Within r²SCAN, KLi3O2 (P21/c) is found to have an electrons per atom (filled shells, K 3p) of 6.0, a band centre from the valence band top (filled shells, K 3p) of -13.12 eV, an electrons per atom (filled shells, O 2p) of 5.5 and a band centre from the valence band top (filled shells, O 2p) of -0.87 eV.